BaPt4Sn12 (Im-3) by DFT-r2SCAN → electric field gradient (EFG) Vzz at barium nuclei 0.00 ×10²¹ V/m², electric field gradient (EFG) Vzz at tin nuclei 11.7 ×10²¹ V/m², asymmetry parameter of the electric field gradient at Sn 0.62